compound & symmetry & case & method & remark & result \\
\hline
tetragonal Cs$_{4}$Pa$_{3}$O$_{10}$ & I4/mmm & at 300 kelvin & r2SCAN meta-GGA & - & median mean free path of heat carriers 13 nm; median phonon group velocity (heat-carrying modes) 2.3 km/s; median phonon lifetime (heat-carrying modes) 7.5 ps \\
glassy Si$_{40}$N$_{40}$O$_{20}$ & - & substitutional Pt impurity at the Si site (PtSi) & HSE06 hybrid DFT & this method failed its lab check in oxides; a learned potential made the glass & σ of ε(0/-1) − E$_{VBM}$ over sites 0.28 eV; σ of ε(-1/-2) − E$_{VBM}$ over sites 0.43 eV \\
tetragonal SrRh$_{4}$P$_{2}$ & P4$_{2}$/mnm & - & r2SCAN meta-GGA & - & DOS at the Fermi level 0.48 per eV per atom \\
triclinic Ta$_{3}$Re$_{3}$S$_{11}$Cl & P1 & closely spaced impurity pair & rMS-RPBEl & doubtful: it includes the strain energy of another functional's geometry & E(pair) − E(isolated defects) 0.830 eV \\
orthorhombic VW$_{3}$Mo$_{2}$ & Cmmm & - & r2SCAN meta-GGA & - & imaginary part of the dielectric constant due to interband transitions at 0.5 eV 36; imaginary part of the dielectric constant due to interband transitions at 0.75 eV 31; imaginary part of the dielectric constant due to interband transitions at 1 eV 37; imaginary part of the dielectric constant due to interband transitions at 1.25 eV 34; imaginary part of the dielectric constant due to interband transitions at 1.5 eV 32; imaginary part of the dielectric constant due to interband transitions at 2 eV 26 \\
rhombohedral Na$_{3}$Y$_{3}$HfSe$_{8}$ & R-3m & - & r2SCAN+rVV10 shifted to the HSE06 gap & - & calculated offset of the absorption onset above the band gap 0.32 eV; direct-transition absorption onset at α = 10 × 10⁴ cm⁻¹ 3.35 eV; direct optical absorption coefficient α at λ = 589 nm 0.00 per μm; ideal PCE at 0.5 μm absorber thickness (direct transitions only) 9.6 % \\
trigonal NiPd$_{2}$In$_{3}$ & P-3m1 & - & SevenNet-0 (machine-learned potential) & - & lowest q = 0 optical phonon frequency ν$_{opt}$ (minus sign if imaginary) 36.61 cm-1 \\
orthorhombic Ga$_{2}$AlN$_{3}$ & Imm2 & at 600 kelvin & r2SCAN meta-GGA & - & lattice contribution to the thermal conductivity parallel to a 61 W/(m·K); lattice thermal conductivity κ$_{l}$ in the b direction 45 W/(m·K); lattice part of the thermal conductivity along c 46 W/(m·K) \\
cubic LiScPdAl & F-43m & - & r2SCAN meta-GGA & - & lightness (L*) 72; CIELAB red-green coordinate a* 11; b* coordinate in CIELAB colour space -7; C* 13 \\
orthorhombic La$_{3}$Zn$_{2}$Al$_{3}$ & Cmcm & - & r2SCAN meta-GGA & - & average Bader charge of La 1.23 e; average Bader charge of Zn -1.08 e; average Bader charge of Al -0.51 e \\
Na3SeO4H & P-43m & - & DFT (PBEsol) & - & cell volume per atom 14 A^3/atom \\
tetragonal Cs$_{2}$CrI$_{4}$ & I4/mmm & - & r2SCAN+U+rVV10 & - & size of the spin moment per chromium atom with spin-orbit interaction included 3.84 Bohr magnetons; net μ$_{spin}$ (SOC) 4.01 μB per formula unit \\